DFT results

Q: What does r²SCAN+rVV10 give for tetragonal IrCaSi in P4/nmm?
A: The unit cell volume (Z = 2) is 116.6 Å³.

Task: estimate the r²SCAN result for tetragonal UThLa₆O₈Te₅ in I4mm.
Answer: unit-cell volume 928.6 Å³ and number of atoms in the cell 42

Task: estimate the LDA result for tetragonal Zr₂Ge in P4/nmm.
Answer: cell volume V (Z = 2) 113.8 Å³

Task: estimate the PET-MAD-S 1.6 (machine-learned potential) result for Rb2CsIrCl6 in I4/m.
Answer: unit cell volume 648.7 Å³ and number of formula units Z 2

Task: estimate the WC result for orthorhombic In₄NAs₃ in Amm2.
Answer: unit cell volume 400.4 Å³ and number of formula units Z 2

Q: What does PET-OMAD-S (machine-learned potential) give for orthorhombic aluminum antimonide in Immm?
A: The volume of the conventional unit cell is 89.48 Å³, the number of atoms in the cell is 4 and the volume per atom is 22.37 Å³.

Task: estimate the r²SCAN result for Heusler SnPd₂Hf in Fm3̄m.
Answer: conventional cell volume 281.9 Å³, number of formula units Z 4 and volume per atom 17.62 Å³

Q: What does HSEsol give for rhombohedral Al₃In₅P₄Sb₄ in R3m?
A: The unit cell volume (hexagonal axes) is 1312 Å³ and the number of formula units Z is 3.

Task: estimate the vdW-DF3-opt1 result for cubic ZnCuGe in F4̄3m.
Answer: unit cell volume 185.2 Å³ and number of formula units Z 4

Q: What does SevenNet-0 (machine-learned potential) give for tetragonal CoW₂B₂ in P4/mbm?
A: The unit cell volume is 104.6 Å³ and the number of formula units Z is 2.

Q: What does LDA give for fluorite-type SiO2 in Fm-3m?
A: The conventional cell volume (12 atoms) is 91.95 Å³.

Q: What does r²SCAN+rVV10 give for monoclinic Hg₃Mg₃Rb₄Te₈ in C2?
A: The cell volume V is 1292 Å³ and the number of formula units Z is 2.